r²SCAN+rVV10 gives TaNbS (P4/nmm, tetragonal) a formation energy of -0.79 eV/atom. r²SCAN+rVV10 gives K₂AuNbSe₄ (Fddd, orthorhombic) a minimum Nb–Se interatomic distance of 2.43 Å, a minimum Au–Se interatomic distance of 2.61 Å and a minimum K–Se interatomic distance of 3.41 Å. r²SCAN+rVV10 predicts that Mg₂PoSe (I4̄2d, tetragonal) has an electron density-of-states effective mass of 0.16 m_e, a 300 K effective density of conduction-band states N_C of 1.6e+18 per cm³, a spacing of the two lowest CBs of 0.72 eV, a hole effective mass m_h* of 1.8 m_e, a m_dh* of 2.3 m_e and a 300 K effective density of valence-band states N_V of 9e+19 per cm³. r²SCAN+rVV10 predicts that CsRbAuSb (P21/m) has a magnitude of the Rb quadrupole coupling constant of 1.70 MHz, a highest zero-field quadrupole resonance frequency of the Rb nuclei of 0.883 MHz, an electric field gradient V_zz at Sb of -14.2 ×10²¹ V/m², an antimony electric field gradient (EFG) asymmetry parameter of 0.25, a magnitude of the Sb quadrupole coupling constant of 186 MHz and a highest zero-field quadrupole resonance frequency of the Sb nuclei of 55.1 MHz. r²SCAN+rVV10 predicts that Rb₂Pa₂S₅ (Cmce, orthorhombic) has a calculated VBM–CBM gap of 0.12 eV. HSE06+SOC gives holes in Cu₂B₂Se₃S (C2, monoclinic) a peak relaxation-time-normalized power factor at 300 K of 8.2 ×10¹⁰ W/(m K² s), a peak relaxation-time-normalized power factor at 600 K of 27 ×10¹⁰ W/(m K² s) and a peak relaxation-time-normalized power factor at 900 K of 46 ×10¹⁰ W/(m K² s). DFT (r2SCAN) predicts that B2 CoSi has an average self-force constant of Co of 174 N/m and an average self-force constant of Si of 166 N/m. DFT (r2SCAN) predicts that La₁₂GeSi₅ (Immm, orthorhombic) has a mean atoms-in-molecules (AIM) charge on La of 0.86 e, a mean atoms-in-molecules (AIM) charge on Ge of -2.05 e and a mean atoms-in-molecules (AIM) charge on Si of -1.64 e. DFT (PBEsol) predicts that CrCo2 (Cmcm) has a K_0 of 294 GPa. DFT (r2SCAN) gives Ca3Ga (P42/n) a Ga atomic magnetic moment μ(Ga) of -0.03 μ_B. MS2 predicts that KAlSe₂ (I4̄2d, tetragonal) has a calculated E_g^dir of 3.479 eV. r²SCAN+SOC predicts that Ba4SrAu2O8 (I4/mmm) has a Seebeck coefficient α at 900 K without doping of -589 uV/K. DFT (r2SCAN) predicts that Ca₅Mg₂ (R3̄m, rhombohedral) has a ⟨V_Bader⟩(Ca) of 23.4 Å³ and a ⟨V_Bader⟩(Mg) of 67.8 Å³. DFT (r2SCAN) predicts that β-RbSiH₃ has an average vibrational frequency of the rubidium atoms of 65 1/cm, an average vibrational frequency of the silicon atoms of 201 1/cm and an average vibrational frequency of the hydrogen atoms of 1059 1/cm. CHGNet 0.3.0 (machine-learned potential) predicts that CuPt-ordered Ga₂PAs (R3m, rhombohedral) (under 0.5 GPa pressure) has a volume of 21.9 Å³/atom. DFT (r2SCAN) gives UMoB4 (Pbam) a n(U 6d) per atom summed over filled states of 2.7, a uranium 6d band centre (filled states only, Fermi level at zero) of -4.11 eV, a n(U 5f) per atom summed over filled states of 2.8, a uranium 5f band centre (filled states only, Fermi level at zero) of -1.09 eV, a n(Mo 4d) per atom summed over filled states of 4.9 and a molybdenum 4d band centre (filled states only, Fermi level at zero) of -3.13 eV.